PdRhLa3 (P21/c) | r²SCAN | shear modulus G: 13 GPa | elastic modulus: 35 GPa
Al7Pd4Mg3 (C2/m) | r²SCAN | ε1 at 633 nm: -14 | imaginary permittivity ε″ at 633 nm: 22
MnYGe (Pnma) | r²SCAN | shear modulus G: 61.2 GPa | elastic modulus: 147 GPa | Poisson's ratio ν: 0.20 | volumetric mass density: 5.99 g/cc | bulk modulus under hydrostatic loading: 81.5 GPa | elastic anisotropy (universal index): 0.24
Zn4Pt2Ba3 (C2/m) | r²SCAN | nearest-neighbour bond length d(Pt–Zn): 2.55 Å | nearest-neighbour bond length d(Ba–Zn): 3.39 Å | nearest-neighbour bond length d(Ba–Pt): 3.41 Å
manganese metasilicate (MnSiO3) (Pbcn), T/K = 600 | r2SCAN+U | frequency below which phonons contribute 50% of κL: 165 1/cm | frequency below which phonons contribute 90% of κL: 685 1/cm
HfTaPt10 (C2/m), -1% biaxial strain in the (001) plane | CHGNet 0.3.0 (machine-learned potential) | wavenumber of the lowest-lying optical phonon at the Brillouin zone centre (negative if imaginary): 30.47 1/cm
MgHfBi (P4/nmm) | LAK | density of states within about 0.2 eV of the Fermi energy: 0.342 states/eV per atom
ScCaGe2 (Amm2), cell parameters taken from YScGe2 | r²SCAN | electron-phonon coupling constant λ: 0.509 | electronic mean free path ℓ at 300 K: 4.322 nm
C6H6N4O2 (P-1), +2% biaxial strain parallel to (100) | HSE06+D3(BJ) (remark: doubtful) | average electron effective mass: 2.20 m₀
ZrHfS6 (Pm) | r2SCAN and r2SCAN+rVV10 | static dielectric constant: 10
Ni2C (Pnnm) | r²SCAN | volumetric mass density: 7.67 g/cc | signed distance to the hull of all other phases (positive above): 173 meV atom⁻¹ | atomization energy per atom: 5.47 eV/atom | N(EF): 0.21 per eV per atom
SrRh2Si (Pmmn) | r²SCAN | hyperbolic bandwidth: 0.00 eV | mean imaginary part of the interband dielectric function from 800 to 2500 nm: 28
Zn2IrSc8 (C2/m) | r²SCAN | average QTAIM atomic volume of Sc: 14.7 Å^3 | average QTAIM atomic volume of Ir: 42.8 Å^3 | average QTAIM atomic volume of Zn: 35.2 Å^3
Pd4ZrHf2Sb4 (I-42m), hole-type charge carriers | HSE06+SOC | maximum power factor divided by relaxation time at 300 K: 19 ×10¹⁰ W/(m K² s) | maximum power factor divided by relaxation time at 600 K: 50 ×10¹⁰ W/(m K² s) | maximum power factor divided by relaxation time at 900 K: 73 ×10¹⁰ W/(m K² s)
CsOH·3H2O (P21/c), Li interstitial defect | r2SCAN+rVV10 with HSE06 band edges (remark: further charges may be stable) | zero-phonon transition energy for hole capture by the q = 0 defect: 6.27 eV | reorganization energy for hole capture by the q = 0 defect: 2.46 eV | vertical emission energy for radiative hole capture by the 0 state: 3.81 eV | emission bandwidth at 300 K for hole capture by a center of charge 0: 1.16 eV
Rh3Sm2Ge (R-3m) | r²SCAN | ΔHf: -0.9 eV/atom
CuBiTe2 (Pnma) | HSE06+D3 | magnetic moment per atom: 0.0 μB/atom
SrAl4Sb2O12 (I4/m) | r²SCAN | non-SOC r2SCAN band gap: 4.23 eV
hexagonal WSe2(0001) with a tetragonal Ba2ZrO4(001) overlayer | r2SCAN+rVV10 | work of interfacial separation: 0.406 J/m2 | shortest film–substrate distance: 3.49 Å | interface dipole Δ: -0.549 eV
orthorhombic ZnSiN2 (Pna21) | r²SCAN | largest principal value of the r2SCAN BTE lattice thermal conductivity tensor at 300 K: 60.29 W/(m K)
Ba2UO10P2 (P-1), electrons as charge carriers | r2SCAN+SOC (remark: The electrons are so heavy that they may hop rather than move in bands, which the calculation assumes) | S (300 K, doping 1e+18 cm⁻³): -769 μV/K | S (300 K, doping 1e+19 cm⁻³): -571 μV/K | S (300 K, doping 1e+20 cm⁻³): -372 μV/K | S (300 K, doping 1e+21 cm⁻³): -165 μV/K
(2 2 1) CdPt3 surface (Pm-3m) | r²SCAN | work function: 4.9 eV
Dy2RbCl7 (Pnma) | r2SCAN+rVV10 shifted to the HSE06 gap (remark: 4f levels left out) | direct absorption edge (α = 1 μm⁻¹): 6.03 eV | calculated onset–gap separation (E_onset − E_gap): 0.22 eV | direct absorption edge (α = 10 μm⁻¹): 6.53 eV | α at 589 nm (direct transitions only): 0.00 per μm | photovoltaic efficiency limit of a 0.5 μm film from direct optical transitions: 0.0 %
NiPuCl6 (C2/m) | r2SCAN+U+rVV10 | ΔE_hull: 66 meV atom⁻¹ | volumetric mass density: 4.29 g/cc | ΔHf (incl. SOC): -1.625 eV/atom